With DFT (r2SCAN), we obtain for monoclinic PtPdNi2V (P21/m) a mean interband ε2 from 800 to 2500 nm of 73. Calculations on Cu2Mg(PO4)2 (P1) with r2SCAN and HSE06 (remark: signs depend on the cell's orientation) yield a piezoelectric stress coefficient (e31) of -0.12 C/m², a piezoelectric stress coefficient (e32) of -0.15 C/m², a piezoelectric stress coefficient (e33) of 0.03 C/m², a piezoelectric stress coefficient (e34) of 0.05 C/m², a piezoelectric stress coefficient (e35) of 0.09 C/m² and a piezoelectric stress coefficient (e36) of 0.01 C/m². With DFT (r2SCAN), we obtain for perovskite gadolinium orthogallate a shear modulus of 90.5 GPa, a Young's modulus of 235 GPa, a Poisson ratio of 0.30, a density of 8.14 g/cm³, a hydrostatic bulk modulus of 196 GPa and a universal anisotropy index of 0.21. With DFT (PBEsol), we obtain for tetragonal Co3NbTi4 (P4/mmm) a density of states within about 0.2 eV of the Fermi level of 1.049 states/eV per atom, a spin polarisation near the Fermi level of 4.07 %, a shear modulus (Hill average) of 35.95 GPa, a Young's modulus (Hill average) of 99.82 GPa, an elastic constant C11 of 244.6 GPa and an elastic constant C12 of 142.8 GPa. With DFT (r2SCAN), we obtain for orthorhombic Pt2La7Te2 (Imm2) a mean Bader charge (La) of 1.07 e, a mean Bader charge (Pt) of -2.28 e and a mean Bader charge (Te) of -1.46 e. Calculations on orthorhombic NpCrSc2O8 (Cmmm) with DFT (r2SCAN) yield a nearest neighbours (Cr–O) of 1.86 Å, a nearest neighbours (Np–O) of 2.01 Å and a nearest neighbours (Sc–O) of 2.08 Å. Calculations on Ag2AlBS4 (I-4) with MVS yield a mean electron effective mass of 0.42 electron masses. With HSE06+D3, we obtain for vanadium aluminum carbide MAX phase (P63/mmc) a bulk modulus of 217 GPa. In experiments on it, the bulk modulus is 201 GPa (MAX phase). With hybrid DFT (HSE06), we obtain for Zn_{Si}-Ga_{Si} in silicon-I a transition level above valence band (0/-1) of 0.23 eV and a transition level below conduction band (0/-1) of 0.91 eV. With r2SCAN+U shifted to the HSE06 gap, we obtain for monoclinic MoVLiO4Cl (P21/m) a theoretical onset above band gap of 0.01 eV, an onset of direct absorption at 10 per μm of 2.17 eV, a direct absorption at 589 nm of 1.6 per μm and an efficiency of an ideal solar cell 0.5 μm thick by direct absorption of 22.4 %. With DFT (r2SCAN), we obtain for PbCl2-type calcium fluoride a formation energy of -4.21 eV per atom. Experimentally, CaF2 (fluorite, Fm-3m) has a formation enthalpy of -1219.6 kJ/mol (298.15 K). Calculations on hexagonal AuThSi (P-6m2) with DFT (r2SCAN) yield a field gradient Vzz (Th) of 5.05 ×10²¹ V/m², a field gradient's asymmetry (Th) of 0.00, a quadrupole coupling size (Th) of 380 MHz, a highest NQR line (Th) of 114 MHz and a field gradient's asymmetry (Si) of 0.00. Calculations on tetragonal CuLaGeN (P4/nmm) with DFT (r2SCAN) yield a nearest neighbours (Ge–N) of 1.90 Å, a nearest neighbours (Cu–Ge) of 2.39 Å and a nearest neighbours (La–N) of 2.40 Å. With hybrid DFT (HSE06), we obtain for monoclinic AlIn4As3Sb2 (Cm) a theoretical band gap of 0.41 eV. Calculations on orthorhombic Al3Cu2PdZrHf2 (Amm2) with DFT (r2SCAN) yield a shear modulus of 79.4 GPa, a Young's modulus of 201 GPa, a Poisson ratio of 0.27, a density of 8.47 g/cm³, a hydrostatic bulk modulus of 144 GPa and a universal anisotropy index of 0.38. With r2SCAN+U, we obtain for cubic CeNaCs2F6 (Fm-3m) a net magnetic moment of 0.10 μB per atom.